compound & symmetry & functional & remark & highest-frequency Γ mode without LO–TO splitting [1/cm] \\
\hline
CsLiZnSe$_{2}$ & I$\bar{4}$m2 & r2SCAN+rVV10 & without LO-TO splitting & 378 \\